DFT results

When the calcium silver neptunium oxide Ca₂AgNpO₆ (C2/m, no. 12) is calculated with r²SCAN, the NN Np–O separation is 1.94 Å, the NN Ag–O separation is 2.14 Å and the NN Ca–O separation is 2.28 Å.

When Sc₃Co₇Al₂ intermetallic (R3̄m, no. 166) is calculated with r²SCAN, the shortest Co–Co distance is 2.37 Å, the NN Co–Al separation is 2.43 Å, the NN Sc–Co separation is 2.80 Å and the NN Sc–Al separation is 2.88 Å.

We ran r²SCAN on ScTiPt2 (Pmma) and found that its NN Ti–Pt separation is 2.71 Å and its NN Sc–Pt separation is 2.80 Å.

When Nb2FeRuSb2 (Pm) is calculated with r²SCAN, the NN Nb–Fe separation is 2.53 Å, the NN Fe–Sb separation is 2.56 Å, the NN Nb–Ru separation is 2.62 Å and the NN Ru–Sb separation is 2.64 Å.

We ran r²SCAN on the strontium indium germanide Sr₃In₂Ge (Cmcm, no. 63) and found that its NN In–Ge separation is 2.84 Å, its NN Sr–Ge separation is 3.32 Å and its NN Sr–In separation is 3.40 Å.

When Na₂Sb₂C₂O₄F₆ (C2/c, no. 15) is calculated with r²SCAN, the NN C–O separation is 1.25 Å, the NN Sb–F separation is 1.95 Å and the NN Na–F separation is 2.22 Å.

We ran r2SCAN+U on the nickel plutonium oxide Ni₂PuO₆ (Pnnm, no. 58) and found that its NN Pu–O separation is 1.93 Å and its NN Ni–O separation is 1.97 Å.

We ran r²SCAN on NaCa₂Si₃O₉H (P1̄, no. 2) and found that its NN H–O separation is 1.04 Å, its NN Si–O separation is 1.60 Å, its NN Na–O separation is 2.30 Å and its NN Ca–O separation is 2.31 Å.

We ran r²SCAN on Sc₆PdIn₅ intermetallic (Cmmm, no. 65) and found that its NN Sc–In separation is 2.98 Å and its NN Sc–Pd separation is 3.03 Å.

When the cerium cobalt antimonide CeCoSb₃ (Pbcm, no. 57) is calculated with r²SCAN, the NN Co–Sb separation is 2.56 Å, the shortest Sb–Sb distance is 3.03 Å and the NN Ce–Sb separation is 3.23 Å.

We ran r²SCAN on the magnesium titanium boride MgTiB₄ (Immm, no. 71) and found that its shortest B–B distance is 1.76 Å, its NN Mg–B separation is 2.41 Å and its NN Ti–B separation is 2.41 Å.

When In₄Ga₄Sn intermetallic (I4/mmm, no. 139) is calculated with r²SCAN, the shortest Ga–Ga distance is 2.74 Å, the NN In–Ga separation is 2.97 Å and the NN Ga–Sn separation is 3.15 Å.

When LaMg2Pd9 (P4/mmm) is calculated with r²SCAN, the NN Mg–Pd separation is 2.75 Å, the shortest Pd–Pd distance is 2.76 Å and the NN La–Pd separation is 2.90 Å.

We ran r2SCAN+rVV10 on the scandium tantalum sulfide ScTaS₄ (P2/m, no. 10) and found that its NN Ta–S separation is 2.42 Å and its NN Sc–S separation is 2.54 Å.

When the lithium manganese tin chloride Li₂MnSnCl₈ (P2/m, no. 10) is calculated with r2SCAN+U+rVV10, the NN Li–Cl separation is 2.39 Å, the NN Mn–Cl separation is 2.42 Å and the NN Sn–Cl separation is 2.44 Å.

When the sodium silver bromide Na₃AgBr₄ (Pm3̄m, no. 221) is calculated with r2SCAN+rVV10, the NN Ag–Br separation is 2.92 Å and the NN Na–Br separation is 2.92 Å.

We ran r²SCAN on Y2(SeO3)3 (P63/m) and found that its NN Se–O separation is 1.68 Å and its NN Y–O separation is 2.18 Å.

When the barium platinum indium germanide Ba₂Pt₄InGe₃ (P4̄m2, no. 115) is calculated with r²SCAN, the NN Pt–Ge separation is 2.56 Å, the NN Pt–In separation is 2.69 Å and the NN Ba–Pt separation is 3.42 Å.

When Ag₄SiP₈ (I4₁/a, no. 88) is calculated with r²SCAN, the shortest P–P distance is 2.18 Å, the NN Si–P separation is 2.26 Å and the NN Ag–P separation is 2.49 Å.

When MgRu₂Al₃ intermetallic (P4/mmm, no. 123) is calculated with r²SCAN, the NN Ru–Al separation is 2.50 Å and the NN Mg–Al separation is 2.89 Å.

We ran r2SCAN+U on the sodium uranium bromide Na₂UBr₆ (P3̄m1, no. 164) and found that its NN U–Br separation is 2.79 Å and its NN Na–Br separation is 2.95 Å.

When the titanium copper silicide Ti₃Cu₄Si₄ (Immm, no. 71) is calculated with r²SCAN, the NN Cu–Si separation is 2.28 Å and the NN Ti–Si separation is 2.69 Å.

When Sc2Cu2Ga (Immm) is calculated with r²SCAN, the shortest Cu–Cu distance is 2.39 Å, the NN Cu–Ga separation is 2.46 Å and the NN Sc–Cu separation is 2.77 Å.

When the sodium cerium neptunium sulfide Na₂Ce₂NpS₆ (C2/m, no. 12) is calculated with r2SCAN+rVV10, the NN Np–S separation is 2.69 Å, the NN Ce–S separation is 2.82 Å and the NN Na–S separation is 2.91 Å.